Simulation summary

| formula | space group | method | electric field gradient Vzz at Tl [×10²¹ V/m²] | Tl-site field-gradient asymmetry parameter | electric field gradient Vzz at Th [×10²¹ V/m²] | Th-site field-gradient asymmetry parameter | Th quadrupolar coupling constant CQ (absolute value) [MHz] | Th NQR frequency ν_NQR (highest line) [MHz] |
|---|---|---|---|---|---|---|---|---|
| Tl3ThSb3Se8 | R-3m | r2SCAN+rVV10 | -6.80 | 0.06 | 10.1 | 0.00 | 762 | 229 |